Within r²SCAN+rVV10, BeO2H2(011) covered by TiN(100) is found to have a shortest interatomic distance across the interface of 2.18 Å and an interface dipole of 1.27 eV.
Within HSE12s+SOC, TaRuRhGe (I-4m2) is found to have a calculated Eg of 0.00 eV.